First-principles data

r2SCAN+rVV10 gives In3P (space group #166) an E_f of -0.10 eV per atom. HSE06 + SOC predicts that the interface of In0.4375Al0.1875Ga0.375As with InxGa1−xP (x = 0.9375) on a (001) GaAs substrate has a conduction band discontinuity ΔE_c (positive if higher in In0.9375Ga0.0625P) of -0.001 eV, a valence band discontinuity ΔE_v (positive if higher in In0.4375Al0.1875Ga0.375As) of 0.382 eV, a calculated band gap of In0.4375Al0.1875Ga0.375As of 1.073 eV and a calculated band gap of In0.9375Ga0.0625P of 1.454 eV. rVV10 gives PdSnSe4 (space group #14) an E_f of -0.22 eV per atom. r2SCAN with HSE06 band edges gives RhSi on InP(100) (remark: this method failed a lab check: a barrier's change between two contacts on one III–V crystal; this method failed a lab check: a barrier's change between two nitrides or other such compounds on Si or Ge) an electron barrier height of 0.356 eV and a hole barrier height of 0.980 eV. DFT-r2SCAN predicts that NiZn3 (space group #194) has an E_f of -0.17 eV per atom. DFT-r2SCAN predicts that BaRhZn3 (space group #74) has a Ba 5d partial density of states at the Fermi level per eV per Ba atom of 0.89, a Rh 4d partial density of states at the Fermi level per eV per Rh atom of 0.25 and a Zn 3d partial density of states at the Fermi level per eV per Zn atom of 0.009. r2SCAN+rVV10 predicts that La4SnAs2S (space group #10) has an electronic density of states at the Fermi level N(E_F) of 0.17 per eV per atom. DFT-PBEsol predicts that LuHfSbO6 (space group #149) (on the lattice of LaHfSbO6) has a frequency of the lowest Γ-point optical mode (negative values denote imaginary frequencies) of 74.11 cm-1, an average high-frequency dielectric constant of 4.281, a mean long-wavelength refractive index of 2.069 and a linear birefringence (e-ray index minus o-ray index) of -0.171. DFT-r2SCAN predicts that Ag8ZnGa6 (space group R-3) has a magnitude of the Ga quadrupole coupling constant of 26.1 MHz and a highest ν_NQR(Ga) of 13.8 MHz. r2SCAN+rVV10 predicts that a film of BiAlO3(11-20) on Ta2O5(100) has a smallest cross-interface atomic separation of 1.98 Å. r2SCAN+rVV10 gives a film of ZnTe(111)A on Se(10-10), lattice match 2 an ideal work of separation (W_sep) of 0.282 J m-2, a smallest cross-interface atomic separation of 2.88 Å and an interface dipole barrier of 0.384 eV. HSE12 gives LaPtAl4Ge2 (space group R-3m) an electronic DOS in a window of about ±0.2 eV centered on the Fermi energy of 0.145 states/eV per atom. r2SCAN+rVV10 predicts that amorphous Si12Ge8Te80 (remark: a learned potential made the glass) has a harmonic c_V at 100 K of 0.171 kJ/(kg K), a harmonic c_V at 150 K of 0.194 kJ/(kg K), a harmonic c_V at 200 K of 0.205 kJ/(kg K), a harmonic c_V at 250 K of 0.211 kJ/(kg K), a harmonic c_V at 300 K of 0.215 kJ/(kg K) and a harmonic c_V at 400 K of 0.218 kJ/(kg K). DFT-r2SCAN gives NiGeS (space group #29) a 11 component of the elastic stiffness tensor in Voigt notation of 273 GPa, a 12 component of the elastic stiffness tensor in Voigt notation of 52.9 GPa, a 13 component of the elastic stiffness tensor in Voigt notation of 51.1 GPa, a 22 component of the elastic stiffness tensor in Voigt notation of 279 GPa, a 23 component of the elastic stiffness tensor in Voigt notation of 44.1 GPa and a 33 component of the elastic stiffness tensor in Voigt notation of 279 GPa. r2SCAN + SOC gives KPbInF6 (space group #74) a valence-band spin-splitting energy of 0.00 meV, a k-linear spin-splitting coefficient of the valence band of 0.00 eV Å, a CB spin splitting of 0.00 meV and a linear spin-splitting coefficient of the conduction band of 0.00 eV Å. r2SCAN's bands fitted to HSE06's (with spin-orbit coupling) predicts that Ag2GeTe3 (space group #9) has a HSE06+SOC band gap of the bands used (negative for band overlap) of 0.27 eV. DFT-HSE06 gives the Ag 3d5/2 photoelectron line of Ag2SiS3 (space group #14) a binding energy below the valence band edge of 365.07 eV. r2SCAN+rVV10 gives ordered Mg0.75Zn0.25S (space group #31) a mass density of 2.55 g/cm3, an energy above the convex hull of competing phases of 48 meV per atom and a cohesive energy per atom of 3.90 eV per atom. DFT-r2SCAN gives Sc3AsSeS (space group Imm2) a lattice parameter along the a axis of 3.806 Å, a cell parameter along the b axis of 5.381 Å, a lattice constant c of 11.45 Å, a mass density of 4.545 g/cm3, an average nearest-neighbor distance of 2.645 Å and a distance from scandium to the closest atom in its first coordination shell of 2.611 Å. DFT-r2SCAN gives ordered YPd2Sn0.5Ge1.5 (space group #115) a worst-axis resistivity scaling figure of merit ρ_0 × λ of 15.5 ×10⁻¹⁶ Ω m². r2SCAN+rVV10 predicts that Si18.3P7.7Al7.3O66.7 glass (remark: a learned potential made the glass) has a mean Born effective charge (BEC) on aluminum atoms of 2.70 e, a mean Born effective charge (BEC) on oxygen atoms of -1.57 e, a mean Born effective charge (BEC) on phosphorus atoms of 3.47 e and a mean Born effective charge (BEC) on silicon atoms of 3.19 e. DFT-r2SCAN predicts that TbB6 (space group Pm-3m) has an unscreened Drude plasma frequency ħω_p of 5.97 eV, a position of the lowest plasmon resonance of 1.96 eV, a width of the transparency window above the plasmon of 0.27 eV, a solar absorptance α_s (opaque) of 40 %, a fraction of daylight transmitted by a 10-nm-thick film of 83 % and a ⟨ε_2^inter⟩ (800–2500 nm) of 1.5. r2SCAN+rVV10 predicts that a sheet of CrSb3S8 (space group R-3m) (1 layer) has a calculated energy band gap of 0.00 eV. DFT-PBEsol predicts that ZrCuGa2 (space group #123) (at 1.5 GPa) has an electronic DOS in a window of about ±0.2 eV centered on the Fermi energy of 0.349 states/eV per atom and a Fermi-surface average of v_F of 6.004 10⁵ m/s.